At the r2SCAN+U on a learned potential's paths level, Fe migration by the vacancy mechanism in NiFeV4O12 in C2 (charge: 2, path: the easiest) shows an energy barrier E_mig for migration confined to the ion's own sites of 1.74 eV.